According to PBEsol, Al3GaP2As2 in I4/mmm has a unit cell volume (16 atoms) of 275.0 Å³ and a volume per atom of 17.19 Å³.
At the LDA level, C3Ge2Pb in #156 shows a cell volume V of 83.37 Å³ and a number of atoms in the cell of 6.
At the r2SCAN level, Ca7N10Zn2 in #139 shows a unit cell volume (Z = 2) of 555.9 Å³ and a volume per atom of 14.63 Å³.
At the PBE+D3(BJ) level, Ga3SSe2 in #8 shows a volume of the conventional unit cell (Z = 4) of 567.9 Å³.
At the optPBE-vdW level, Ge3S3Se2Te in #156 shows a cell volume V of 210.0 Å³ and a number of atoms in the cell of 9.
At the SevenNet-0 (machine-learned potential) level, HfO4Sn in #30 shows a volume of the unit cell of 149.0 Å³ and a number of atoms in the cell of 12.
At the PBEsol level, AlLiS2 in #156 (remark: doubtful) shows a unit cell volume (Z = 1) of 77.98 Å³.
According to MACE-MPA-0 (machine-learned potential), L12 In3Sc has a unit cell volume of 93.33 Å³ and a number of formula units Z of 1.
At the r2SCAN level, Al4MgTi5 in #83 shows a volume of the conventional unit cell of 168.1 Å³ and a number of formula units Z of 1.
According to PET-MAD-S 1.6 (machine-learned potential), HfN3Zr2 in #11 has a unit cell volume of 143.9 Å³ and a number of formula units Z of 2.
At the PBEsol level, rocksalt CNb in #225 shows a unit cell volume of 87.97 Å³ and a number of formula units Z of 4.
At the r2SCAN level, Au2Si2Sr in #139 shows a unit cell volume (10 atoms) of 198.4 Å³.
At the PBEsol level, In2La2Pd in #12 shows a cell volume (20 atoms) of 556.5 Å³.
According to r²SCAN+rVV10, Br2ClGeRb in #123 has a unit cell volume of 154.4 Å³, a number of formula units Z of 1 and a volume per atom of 30.89 Å³.
At the MACE-MPA-0+D3(BJ) (machine-learned potential) level, cubic spinel CdIn2O4 shows a unit cell volume of 794.0 Å³, a number of formula units Z of 8 and a volume per atom of 14.18 Å³.
According to PBE, ordered SnPtS3.5Se0.5 in #8 has a cell volume (24 atoms) of 560.0 Å³ and a volume per atom of 23.33 Å³.